First-principles data

Q: What does DFT (r2SCAN) give for Ni5Pt2GaSi2 (P4/mbm)?
A: The energy above the convex hull is 82 meV/atom, the cohesive energy (E_coh) is 5.12 eV atom⁻¹, the density of states at the Fermi level is 0.42 per eV per atom, the band-structure Sommerfeld coefficient γ_band is 9.9 mJ/(mol K²), the crystallographic density Dx is 11.1 g/cm³ and the DFT+SOC formation energy is -0.435 eV atom⁻¹.

Q: What does DFT (r2SCAN) give for Au2FeLa5 (Pbam)?
A: The energy above the convex hull is 81 meV/atom, the cohesive energy (E_coh) is 4.29 eV atom⁻¹, the density of states at the Fermi level is 0.87 per eV per atom, the band-structure Sommerfeld coefficient γ_band is 16.32 mJ/(mol K²), the crystallographic density Dx is 8.31 g/cm³ and the DFT+SOC formation energy is -0.409 eV atom⁻¹.